First-principles data

crystal  symmetry  system  theory  remark  result
La2FeGaO6  P21/c  -  r²SCAN+U  -  largest spin moment within a sphere 3.99 μB; best other order less best altermagnet -0.8 meV per magnetic atom
AuPd4Nb5  P4/mmm  -  DFT (r2SCAN)  -  interband ε2 (3 eV) 15; interband ε2 (5 eV) 10
orthorhombic CoLa2O4  -  -  r²SCAN+U  -  formation energy -3.03 eV/atom
tetragonal TiAlN2 (001) [rock salt (100)]/α-SrTa2O6 (100) interface  -  -  r²SCAN+rVV10  this method failed a lab check: work of separation  work of separation 1.37 J/m²
amorphous Zr67Ti25Ta8 oxide  -  -  r²SCAN+rVV10  a learned potential made the glass; this method failed its lab check; its conductivities tend to be low  Allen-Feldman thermal conductivity (600 K) 1.23 W/(m K)
ZnPd3Ca4  Pmm2  -  SevenNet-0 (machine-learned potential)  -  lowest optical phonon at the zone centre (negative if imaginary) 45.38 cm⁻¹
PtIn3  Cmcm  -  DFT (r2SCAN)  -  electrons per atom (filled shells, Pt 5d) 9.0; band centre from the Fermi level (filled shells, Pt 5d) -3.68 eV; electrons per atom (filled shells, In 5s) 1.1; band centre from the Fermi level (filled shells, In 5s) -5.54 eV; electrons per atom (filled shells, In 5p) 1.9; band centre from the Fermi level (filled shells, In 5p) -3.87 eV
AlZn3Ca2Ge4  P-4m2  -  DFT (r2SCAN)  -  shear modulus 27.1 GPa; Young's modulus 71.8 GPa; Poisson ratio 0.32; density 5.05 g/cm³; hydrostatic bulk modulus 67.6 GPa; universal anisotropy index 2.3
Cs2NiCrS4  Fddd  -  r²SCAN+rVV10 shifted to the HSE06 gap  -  refractive index at 589 nm (along a) 4.34; refractive index at 589 nm (along b) 2.05; refractive index at 589 nm (along c) 2.16
Al3Co2W3  P-62m  -  optB88-vdW  -  density of states within about 0.2 eV of the Fermi level 0.695 states/eV per atom
PdCu3/zinc oxide (10-10) Schottky contact  -  -  r²SCAN with HSE06 band edges  this method failed its lab check  electron barrier 0.51 eV; hole barrier 1.99 eV
MgCoIrGa  F-43m  -  DFT (r2SCAN)  -  largest spin moment within a sphere 1.36 μB
In5CoTm  P4/mmm  -  DFT (r2SCAN)  -  permittivity at 633 nm (ε1) 10; permittivity at 633 nm (ε2) 36
Bi2Ca2Ba2O  I4/mmm  -  r²SCAN+rVV10  -  electrons per atom (filled shells, O 2p) 5.4; band centre from the valence band top (filled shells, O 2p) -3.31 eV
SnInLaY  F-43m  -  DFT (PBEsol)  -  density of states within about 0.2 eV of the Fermi level 0.872 states/eV per atom; mean Fermi velocity 3.963 10⁵ m/s; Drude plasma energy (mean over directions) 4.362 eV; resistivity times mean free path, ρλ (mean over directions) 15.32 10⁻¹⁶ Ω m²
Cd2P6O17  P21/c  C_O defect, site 2a at 0 0 0  r²SCAN with HSE06 band edges  By its imaginary polar vibration the perfect crystal would distort at 0 K, and these numbers are for the undistorted form  zero phonon line (hole capture at charge -1) 3.57 eV; relaxation energy (hole capture at charge -1) 1.69 eV; mean phonon energy (hole capture at charge -1) 57 meV; classical barrier to nonradiative capture (hole capture at charge -1) 0.52 eV; emission peak if radiative (hole capture at charge -1) 1.88 eV; emission width at 300 K (hole capture at charge -1) 0.81 eV
Zr2NbAu  P4/mmm  (110) surface, 4.8 Å film  r²SCAN+SOC  -  surface energy 1.67 J/m2
CoMnHf  Imma  -  DFT (r2SCAN)  -  nearest neighbours (Co–Co) 2.48 Å; nearest neighbours (Mn–Co) 2.48 Å; nearest neighbours (Hf–Co) 2.83 Å
YSrNaBr6  P-31c  -  r²SCAN+rVV10  -  quadrupole coupling size (Sr) 14.4 MHz; highest NQR line (Sr) 2.39 MHz; field gradient Vzz (Y) 0.33 ×10²¹ V/m²; field gradient's asymmetry (Y) 0.00; field gradient Vzz (Br) -10.0 ×10²¹ V/m²; field gradient's asymmetry (Br) 0.76
Al3CuNi4  P4/mmm  on the lattice of Ni4AuAl3  DFT (r2SCAN)  -  mean distance to the nearest neighbour 2.517 Å; mean distance from the Cu site to its 12 nearest neighbours 2.625 Å
La2Mg4NiAu  Amm2  -  DFT (r2SCAN)  -  interband ε2 (3 eV) 8.9; interband ε2 (5 eV) 4.4
SnSO4  Pnma  -  hybrid DFT (HSE06)  -  computed band gap 5.25 eV
Zn3AsI3  Pm  -  r²SCAN+rVV10  -  nearest neighbours (Zn–As) 2.37 Å; nearest neighbours (Zn–I) 2.61 Å
Ni2RuV  P4/mmm  -  hybrid DFT (HSE06)  without LO-TO splitting  highest zone-center phonon frequency 279 cm-1
SnCSi6  Pmm2  -  DFT (LDA)  -  Vickers hardness (empirical estimate) 8.570 GPa; longitudinal speed of sound in a polycrystal 7.014 km/s; transverse speed of sound in a polycrystal 4.034 km/s; elastic Debye temperature 510.8 K
Y3ScPd8Cu4  Immm  -  SevenNet-l3i5 (machine-learned potential)  -  transverse speed of sound in a polycrystal 1.821 km/s; elastic Debye temperature 237.9 K
Al5Fe4W  P4/mmm  -  DFT (r2SCAN)  -  permittivity at 633 nm (ε1) -0.30; permittivity at 633 nm (ε2) 22
SnMgCa  P4/nmm  -  DFT (r2SCAN)  without LO-TO splitting  highest zone-center phonon frequency 264 cm-1
CrAg2F6  P42/mnm  -  r²SCAN+U  -  computed band gap 0.00 eV
VW8Mo4  R-3m  -  DFT (r2SCAN)  -  states at Fermi level with spin-orbit coupling 0.38 per eV per atom
Au3SbS3  R3c  V_S defect  r²SCAN with HSE06 band edges  further charges may be stable  relaxation energy (electron capture at charge +2) 0.27 eV; mean phonon energy (electron capture at charge +2) 15 meV; lower bound on the Huang Rhys factor (electron capture at charge +2) 18.5
Pd2CuF6  Pbca  -  DFT (r2SCAN)  -  density 6.07 g/cm³; energy above competing phases 13 meV/atom; cohesive energy 3.47 eV/atom